formula	symmetry	case	method	remark	result
NaAg3O2	Ibam	at 300 K	DFT-r2SCAN	-	κL along a 1.4 W/(m·K); κph ∥ b 2.0 W/(m·K); κL,c 3.4 W/(m·K)
monoclinic La2Zn2Si	C2/m, monoclinic	-	DFT-r2SCAN	-	imaginary part of the interband dielectric function at 0.5 eV 58; imaginary part of the interband dielectric function at 0.75 eV 37; imaginary part of the interband dielectric function at 1 eV 27; imaginary part of the interband dielectric function at 1.25 eV 20; imaginary part of the interband dielectric function at 1.5 eV 18; imaginary part of the interband dielectric function at 2 eV 18
P63/mmc Mo2GaC(0001)/Fm-3m Cu(100) interface, coincidence cell 3	-	-	r2SCAN+rVV10	-	work of separation (WoS) 4.48 J/m^2; shortest distance across the interface 2.54 Å; ΔΦ (Mo2GaC relative to Cu) 0.265 eV
P63/m Nb3Te4(10-10)/R-3m Bi2Te3(0001) interface	-	-	r2SCAN+rVV10	this method failed a lab check: work of separation	work of separation (WoS) 0.66 J/m^2
tetragonal Y5Pd2Ag	I4/mcm, tetragonal	-	DFT-r2SCAN	-	yttrium 4d occupation number per atom 2.0; band center ε_4d − EF of occupied Y states -1.71 eV; palladium 4d occupation number per atom 9.2; band center ε_4d − EF of occupied Pd states -3.71 eV; silver 4d occupation number per atom 9.7; band center ε_4d − EF of occupied Ag states -5.05 eV
rhombohedral FeMoO3	R-3, rhombohedral	-	r2SCAN+U	-	net magnetic moment μ 0.40 μB per atom
B2PN	I-42d	-	PBEsol+D3(BJ)	-	volume per atom 8.4 Å³/atom
hexagonal SrPdCd4	P-6m2, hexagonal	-	DFT-PBEsol	-	K0 64 GPa
Pb2ZrTiO6	R3m	Mo on Pb's site, site 3a at 0 0 0	DFT-HSE06	-	(+4/+3) charge transition level above the VBM 1.57 eV; (+4/+3) charge transition level below the CBM 2.33 eV; (+3/+2) charge transition level above the VBM 2.10 eV; (+3/+2) charge transition level below the CBM 1.80 eV
wurtzite GaN	P63mc	Sc on Ga's site next to Sc on Ga's site	DFT-HSE06	-	association energy for Fermi level at the valence band maximum (positive if bound) 0.01 eV; association energy for Fermi level in the middle of the gap (positive if bound) 0.01 eV; association energy for Fermi level at the conduction band minimum (positive if bound) 0.01 eV; association energy for neutral pair from neutral constituents (positive if bound) 0.01 eV
trigonal Li2V2Se3S	P3m1, trigonal	-	r2SCAN shifted to the HSE06 gap	-	ordinary refractive index at 589 nm 3.73; RI at 589 nm (along c) 2.95
triclinic TiTa3(PO4)6	P1, triclinic	-	r2SCAN+U	-	average volume of titanium atoms by Bader partitioning 8.0 Å³; average volume of tantalum atoms by Bader partitioning 8.9 Å³; average volume of phosphorus atoms by Bader partitioning 2.8 Å³; average volume of oxygen atoms by Bader partitioning 16.4 Å³
monoclinic RhSbAs	P21/c, monoclinic	valence-band holes	r2SCAN+SOC	The undoped crystal's own electrons and holes change the coefficient by 10 μV/K or more up to 10¹⁹ per cm³ at 600 K and up to 10²⁰ at 900 K, and the second set's often at heavier doping and lower temperature too. Those values hang on the gap, and on giving electrons and holes the same relaxation time. r2SCAN usually makes a gap too narrow. HSE06 gives these bands a gap of 0.59 eV	Seebeck coefficient (1e+18 cm⁻³ doping, 300 K) 551 μV K⁻¹; Seebeck coefficient (1e+19 cm⁻³ doping, 300 K) 356 μV K⁻¹; Seebeck coefficient (1e+20 cm⁻³ doping, 300 K) 180 μV K⁻¹; Seebeck coefficient (1e+21 cm⁻³ doping, 300 K) 60 μV K⁻¹
Ba6As2IBr3	C2/m	-	r2SCAN+rVV10	-	average net Bader charge per Ba atom 1.27 e; average net Bader charge per As atom -1.94 e; average net Bader charge per I atom -0.96 e; average net Bader charge per Br atom -0.93 e
orthorhombic Sc3AlO	Pmmm, orthorhombic	in the Sc3InO lattice	HISS	-	theoretical E_gap 0.00 eV
monoclinic Ti2TaNb8	C2/m, monoclinic	-	DFT-r2SCAN	-	Ti 3d partial density of states at the Fermi level per eV per Ti atom 1.65; Ta 5d partial density of states at the Fermi level per eV per Ta atom 0.96; Nb 4d partial density of states at the Fermi level per eV per Nb atom 1.17
tetragonal GaAl4P5	I-4, tetragonal	-0.8% isotropic strain within the (001) plane	DFT-PBEsol	without LO-TO splitting	highest Γ-point phonon frequency 440 cm^-1
rhombohedral SrZrPI	R3m, rhombohedral	-	DFT-r2SCAN	-	volume per atom 27.6 Å³/atom
TaMnFe4	F-43m	-	DFT-r2SCAN	-	color coordinate L* 82; redness (a*) 0.00; CIE 1976 b* coordinate 6; chroma C* 6
Na2CdSnO4	P2/m	-	DFT-r2SCAN	-	energy offset between the first and second valence bands 0.24 eV
Ba5Ag2P	C2/c	-	DFT-r2SCAN	-	E_hull 49 meV atom⁻¹; cohesive energy 2.89 eV/atom; theoretical density 4.40 g/cc
tetragonal La3YCu4	P4/mmm, tetragonal	-	DFT-r2SCAN	-	real part of the dielectric function at 633 nm -2.3; imaginary relative permittivity (2nk) at 633 nm 12
tetragonal MgFe2NiC	P4/mmm, tetragonal	-	DFT-r2SCAN	-	net magnetic moment μ 0.00 μB per atom
tetragonal rubidium germanide	I41/acd, tetragonal	-	r2SCAN shifted to the HSE06 gap	-	theoretical onset energy in excess of the band gap Eg 0.30 eV; photon energy hν at the 10 per micron onset of direct absorption 2.03 eV; direct-transition absorption coefficient α(589 nm) 15 per μm; ideal solar cell efficiency for a 0.5 μm thick absorber with direct absorption only 21.7 %